First-principles data

crystal; symmetry; theory; unit cell volume [Å³]; number of formula units Z
Co9Se8; Fm-3m, no. 225; DFT (r2SCAN); 1132; 4